First-principles data

| Compound | Theory | Remark | Computed Eg,ins [eV] |
|---|---|---|---|
| amorphous Ti0.8Si0.2O2 on SiGe | dielectric-dependent PBE0 | a learned potential made the glass; this method failed its lab check | 5.257 |
| amorphous Mg0.7Ti0.3O1.3 on GaN | dielectric-dependent PBE0 | a learned potential made the glass | 5.849 |
| amorphous Ta0.7Sc0.3O1.6N0.4 on GaN | dielectric-dependent PBE0 | a learned potential made the glass | 4.54 |
| amorphous AlO0.6N0.6 on Ge | dielectric-dependent PBE0 | a learned potential made the glass; this method failed its lab check | 4.699 |
| amorphous Al0.6Be0.4O1.3 on GaN | dielectric-dependent PBE0 | a learned potential made the glass | 7.650 |
| amorphous Ti0.9Y0.1O1.95 on GaN | dielectric-dependent PBE0 | a learned potential made the glass | 4.659 |
| amorphous SiO2 on GaAs | dielectric-dependent PBE0 | a learned potential made the glass; this method failed its lab check | 9.830 |
| amorphous Nb0.8Ge0.2O2.4 on 4H-SiC | dielectric-dependent PBE0 | a learned potential made the glass | 5.626 |
| amorphous Hf0.5Ti0.5O1.71N0.19 on 4H-SiC | dielectric-dependent PBE0 | a learned potential made the glass | 4.306 |
| amorphous Hf0.8Si0.2O1.45N0.36 on SiGe | dielectric-dependent PBE0 | a learned potential made the glass; this method failed its lab check | 5.290 |
| amorphous Sc2Ti2O7 on AlGaAs2 | dielectric-dependent PBE0 | a learned potential made the glass; this method failed its lab check | 5.088 |
| amorphous Mg0.7Ta0.3O1.45 on single-layer MoS2 | dielectric-dependent PBE0 | a learned potential made the glass; this method failed its lab check | 6.243 |
| amorphous P2Ti2O9 on GaN | dielectric-dependent PBE0 | a learned potential made the glass | 6.036 |
| amorphous Nb0.7Mg0.3O2.05 on monolayer MoS2 | dielectric-dependent PBE0 | a learned potential made the glass; this method failed its lab check | 5.545 |
| amorphous Lu0.9Zr0.1O1.55 on GaN | dielectric-dependent PBE0 | a learned potential made the glass | 5.789 |
| amorphous Mg0.7Ta0.3O1.45 on GaN | dielectric-dependent PBE0 | a learned potential made the glass | 6.24 |
| amorphous Sc2Zr2O7 on GaN | dielectric-dependent PBE0 | a learned potential made the glass | 5.80 |
| amorphous Si0.6Al0.4O1.1N0.47 on 4H-SiC | dielectric-dependent PBE0 | a learned potential made the glass | 6.282 |
| amorphous NbO1.52N0.65 on 4H-SiC | dielectric-dependent PBE0 | a learned potential made the glass | 3.604 |
| amorphous Nd0.9Sc0.1O1.5 on GaN | dielectric-dependent PBE0 | a learned potential made the glass; 4f levels left out | 5.150 |